Simulation summary

| crystal | symmetry | functional | remark | result |
|---|---|---|---|---|
| Ni<sub>16</sub>CuGa<sub>15</sub> | Fm-3m | r2SCAN | - | magnetic moment per formula unit 0.00 μB |
| LiCdP | P6<sub>3</sub>mc | r2SCAN | - | net magnetic moment 0.00 μB per formula unit |
| FePtPdNi | Pmmm | LDA | - | magnetic moment 4.55 μB per formula unit |
| Na3CrV3Se8 | R-3m | r2SCAN | - | total magnetic moment 8.00 μB per formula unit |
| Zr<sub>6</sub>ZnO | P-1 | r2SCAN | - | net moment 0.00 μB/formula unit |
| LiGa3SnP4 | P63mc | r2SCAN+rVV10 | - | total spin moment 0.00 μB/formula unit |
| anhydrite (CaSO4) | Cmcm | HSEsol | - | magnetic moment 0.00 μB per formula unit |
| LiInSi2O6 | Cc | r2SCAN | - | total magnetic moment 0.00 μB/formula unit |
| Sr<sub>2</sub>Co<sub>2</sub>O<sub>5</sub> | Cmmm | r2SCAN+U | - | magnetic moment per formula unit 0.00 μB |
| K<sub>4</sub>AgF<sub>5</sub> | Immm | HSE06 | - | total spin moment 0.00 μB per formula unit |
| beta-HfMo<sub>2</sub>O<sub>8</sub> | - | r2SCAN | - | total magnetic moment per formula unit 0.00 μB |
| Nb3VC4 | Cmmm | r2SCAN | - | total magnetic moment 0.00 μB per formula unit |
| PaN<sub>2</sub> | Fm-3m | PBEsol | - | total magnetic moment 0.00 μB per formula unit |
| AlCrSbO6 | P42nm | r2SCAN+U | - | total magnetic moment 0.00 μB per formula unit |
| CrInF<sub>5</sub> | Immm | LAK | other calculations of this phase find no net moment | net magnetic moment 4.00 μB/formula unit |
| SrMg5Sn3 | Cmcm | r2SCAN | - | magnetic moment 0.00 μB/formula unit |